At the r²SCAN+U level, LaTi(PO$_{4}$)$_{2}$ (space group C2, no. 5) shows an atomic volume of 12.9 A^3/atom.